Within r2SCAN+U with independent particles and HSE06's gap, Cu2NiTiO4 (space group P2/m) (gap: HSE06, wavelength: 589, thickness: 500) is found to have a polarization anisotropy of the absorption onset of 0.34 eV, an abs. coeff. (589 nm) of 0.00 per μm, a theoretical maximum solar cell efficiency for a film 500 nm thick of 16.0 % and an independent-particle electronic dielectric constant of 6.33.